Simulation summary

With PET-MAD-S 1.6 (machine-learned potential), we obtain for Zn2Sc (space group P6/mmm, #191) a frequency of the lowest Γ-point optical mode (negative values denote imaginary frequencies) of 109.7 cm^-1.
With PET-MAD-S 1.6 (machine-learned potential), we obtain for AgLaO2 (space group R-3m) a frequency of the lowest Γ-point optical mode (negative values denote imaginary frequencies) of 84.60 cm^-1.
With PET-OMAD-S (machine-learned potential), we obtain for Nb4N3 (space group Cmmm, #65) a frequency of the lowest Γ-point optical mode (negative values denote imaginary frequencies) of 145.8 cm^-1.
With PET-MAD-S 1.6 (machine-learned potential), we obtain for Ga3BN2As2 (space group Cm, #8) a frequency of the lowest Γ-point optical mode (negative values denote imaginary frequencies) of 101.9 cm^-1.
With rev-vdW-DF2, we obtain for SBr3 (space group Cm) a frequency of the lowest Γ-point optical mode (negative values denote imaginary frequencies) of 21.40 cm^-1.
Calculations on ZnAu2Sr (space group R-3m, #166) (in the unit cell of SrRh2Zn) with vdW-DF-cx yield a frequency of the lowest Γ-point optical mode (negative values denote imaginary frequencies) of 71.18 cm^-1.
With PBEsol+SOC, we obtain for SnCsH (space group P21/m, #11) a frequency of the lowest Γ-point optical mode (negative values denote imaginary frequencies) of 48.48 cm^-1.
With PBEsol, we obtain for ZnMg5O6 (space group P4/mmm, #123) (under 6 GPa pressure) a frequency of the lowest Γ-point optical mode (negative values denote imaginary frequencies) of 124.1 cm^-1, an orientation-averaged phonon thermal conductivity at room temperature of 27.89 W m⁻¹ K⁻¹, a κL (⊥ c, 300 K) of 32.72 W m⁻¹ K⁻¹, a phonon thermal conductivity along the c-axis at room temperature of 18.22 W m⁻¹ K⁻¹ and an orientation-averaged phonon thermal conductivity at room temperature for isotopically pure material of 29.81 W m⁻¹ K⁻¹.
With r²SCAN, we obtain for TiSrSb (space group I4/mmm, #139) ((110) in-plane biaxial strain of +1%) a frequency of the lowest Γ-point optical mode (negative values denote imaginary frequencies) of 78.39 cm^-1.
Calculations on platinum (space group R-3m, #166) with SOGGA yield a frequency of the lowest Γ-point optical mode (negative values denote imaginary frequencies) of 27.51 cm^-1.
With r²SCAN, we obtain for trinickel aluminide (space group Fm-3m, #225) a frequency of the lowest Γ-point optical mode (negative values denote imaginary frequencies) of 193.5 cm^-1.
Calculations on zinc silicon arsenide (space group R3m, #160) (under 6 GPa pressure) with HSE12 yield a frequency of the lowest Γ-point optical mode (negative values denote imaginary frequencies) of 59.35 cm^-1.